DFT results

## orthorhombic In2GaP2As (space group Imm2)
PET-OMAD-S (machine-learned potential) results
volume of the conventional unit cell (Z = 2): 293.2 Å³

## CsBa2Nb3O10 (space group P4/mmm)
HSE06 results
volume of the conventional unit cell: 248.8 Å³
number of formula units Z: 1

## cubic ScNbRu2 (space group Fm-3m)
r²SCAN+rVV10 results
cell volume: 252.3 Å³
number of atoms in the cell: 16

## tetragonal NbGa (space group I4_1/amd)
PET-OMat-S (machine-learned potential) results
volume of the conventional unit cell (Z = 8): 269.8 Å³

## ZrTaSi2AsS (space group P4/nmm)
r2SCAN results
unit cell volume: 199.2 Å³
number of formula units Z: 2
volume per atom: 16.60 Å³

## Ag3AuRu2(SO4)6 (space group P-1)
r2SCAN results
conventional cell volume: 943.2 Å³
number of atoms in the cell: 72

## hexagonal palladium monotelluride
HSE06 results
cell volume (Z = 2): 85.46 Å³
volume per atom: 21.37 Å³

## orthorhombic Sr2NiGe3 (space group Pnnm)
PBE results
cell volume V (24 atoms): 586.3 Å³

## Sr3Au3In8 (space group C2/m)
r2SCAN results
unit cell volume: 714.6 Å³
number of atoms in the cell: 28

## monoclinic LiScPu2S4 (space group P2/m)
r2SCAN results
unit cell volume: 162.1 Å³
number of formula units Z: 1

## cubic Sr8MgGe4Ta3O24 (space group Pm-3m)
r2SCAN results
unit cell volume: 478.0 Å³
number of atoms in the cell: 40

## Si2GeSn (space group R-3m)
HSE06 results
unit-cell volume (hexagonal axes, 24 atoms): 581.6 Å³

## monoclinic RbKAgH3 (space group P2_1/m)
r2SCAN results
unit cell volume (Z = 2): 279.1 Å³

## orthorhombic PbCd2S3 (space group Cmmm)
WC results
unit cell volume: 294.8 Å³
number of atoms in the cell: 12

## orthorhombic carbon (space group Cmcm)
r2SCAN results
unit cell volume: 147.4 Å³
number of atoms in the cell: 24

## fcc elemental silver
r²SCAN+rVV10 results
volume of the conventional unit cell (4 atoms): 68.02 Å³
volume per atom: 17.01 Å³